First-principles data

A free-standing 2D crystal of MoTaSe₄ was studied in PET-OMAD-S (machine-learned potential), where its heat of formation equals -0.8 eV atom⁻¹.
In the lab, HfC (Fm-3m) shows a formation enthalpy of -52.3 kcal/mol (298 K). Within DFT-PBE, NaCl-type HfC is found to have a heat of formation of -1.0 eV atom⁻¹.
Within DFT (r2SCAN), SnTi₃H₂ [P4₂/mmc] (remark: the magnetic order is undecided) is found to have a magnetic moment per atom of 0.2 μB/atom.
Within DFT (r2SCAN), Mn₂Pa₃ [P1̄] is found to have a volume of 20 A^3/atom.